Formula	Space group	Theory	Result
Rb2LiBi	Cmcm	BEEF-vdW	volume of the conventional unit cell 703.1 Å³; number of atoms in the cell 16
parawollastonite (CaSiO$_3$)	P2$_1$/c, #14	r2SCAN0	volume of the conventional unit cell 785.4 Å³; number of atoms in the cell 60; volume per atom 13.09 Å³